DFT results

## Ag2Pd3Sn2 [R3m, No. 160]
r2SCAN+D3(BJ) results
unit cell volume (hexagonal axes, Z = 3): 377.4 Å³
volume per atom: 17.97 Å³